Calculations on calcium nitride in Ia-3, #206 with derived from DFT (r2SCAN) yield a band gap of the r2SCAN starting point for G0W0 of 1.54 eV.